Computed values

Q: What does DFT (r2SCAN) give for Sn4Pd2Ir (space group No. 166)?
A: The K0 is 113 GPa.

Q: What does DFT (r2SCAN) give for IrSr3LiO6 (space group No. 15)?
A: The TN is 28 K, the magnetic ordering temperature in the mean-field approximation is 41 K, the Curie-Weiss temperature θCW is 1.0 K, the spin wave (SW) bandwidth WSW is 15 meV, the maximum magnon velocity v_max is 5.9 km/s and the slowest spin-wave velocity vsw is 2.7 km/s.

Q: What does DFT (r2SCAN) give for LuNi4Sn (space group F-43m)?
A: The K0 is 159 GPa.

Q: What does r2SCAN+rVV10 shifted to the HSE06 gap give for Na2PdIBr6 (space group P1)?
A: The theoretical offset of the absorption onset above the band gap is 0.19 eV, the direct absorption onset at α = 10 μm⁻¹ is 1.87 eV, the linear absorption coefficient (direct transitions, 589 nm) is 17 per μm and the ideal solar cell efficiency η (thickness L = 0.5 μm, direct absorption) is 25.7 %.